Calculated properties

DFT-r2SCAN predicts that tetragonal NbHf3O8 [No. 115] (under biaxial strain of -1.5% in the (001) plane) has a mean in-plane stress σ_∥ (positive = tensile) of -9.894 GPa.